compound  symmetry  functional  result
EuHg  Pm-3m  PET-OMat-S (machine-learned potential)  unit cell volume 59.24 Å³; number of formula units Z 1
tetragonal IrCu5  P4/mmm  PBEsol  unit cell volume (Z = 1) 71.59 Å³
orthorhombic Zn3MgO4  Cmcm  rigid-ion Morse (force field)  volume of the conventional unit cell 392.4 Å³; number of formula units Z 4
CaCu5-type Pt5Sr  -  PBEsol  unit cell volume (6 atoms) 109.9 Å³
trigonal Al2In4AsSb5  P3m1  PET-OMat-S (machine-learned potential)  unit-cell volume (12 atoms) 398.3 Å³
tetragonal InGa2Zr  P4/mmm  MS-B86bl  unit cell volume (4 atoms) 75.69 Å³; volume per atom 18.92 Å³
orthorhombic WSe3  Imma  PBEsol  cell volume V 359.1 Å³; number of formula units Z 4; volume per atom 22.44 Å³
O  Cmme  optB88-vdW  volume of the unit cell (8 atoms) 93.91 Å³
K3GdI6  P21/c  r2SCAN+rVV10  unit cell volume (Z = 2) 854.4 Å³
monoclinic BeMoTiGe  P2_1/m  r2SCAN  volume of the conventional unit cell 109.0 Å³; number of formula units Z 2
rhombohedral Pu3CoCs2O12  R-3m  r2SCAN  cell volume V (hexagonal axes) 915.3 Å³; number of atoms in the cell 54
cubic MgGe2TeO6  Fm-3m  r2SCAN  volume of the unit cell (40 atoms) 471.2 Å³
orthorhombic GeSi2O6  C222  PBE  cell volume (18 atoms) 268.1 Å³; volume per atom 14.89 Å³
orthorhombic NiNb2  Fmmm  PBEsol  unit-cell volume 180.7 Å³; number of atoms in the cell 12; volume per atom 15.06 Å³
Pd3Zn  R-3m  PBEsol  conventional cell volume (hexagonal axes) 170.6 Å³; number of atoms in the cell 12
tetragonal AgSrSH  P4/nmm  PBEsol  unit cell volume 141.8 Å³; number of atoms in the cell 8
cubic SnZnTi6  Pm-3  r2SCAN  unit cell volume 136.5 Å³; number of atoms in the cell 8
rhombohedral Pb2Ge2STe3  R3m  PBEsol  cell volume (hexagonal axes) 665.3 Å³; number of formula units Z 3
tetragonal Zn2CuRu  P4/mmm  PET-OMAD-S (machine-learned potential)  conventional cell volume (4 atoms) 50.81 Å³
α-GeTe  R3m  rSCAN  unit cell volume (hexagonal axes, Z = 3) 167.2 Å³
cubic Fe3Mn  Pm-3m  r2SCAN  unit cell volume 47.32 Å³; number of formula units Z 1
NaPaF6  P42/m  r2SCAN+rVV10  unit cell volume 217.8 Å³; number of atoms in the cell 16; volume per atom 13.61 Å³
HP3-SiS2  -  PET-MAD-S 1.6 (machine-learned potential)  unit cell volume 268.3 Å³; number of formula units Z 4
monoclinic Al4Ga3In3P6Sb4  Cm  PET-OMat-S (machine-learned potential)  conventional cell volume 1040 Å³; number of formula units Z 2; volume per atom 25.99 Å³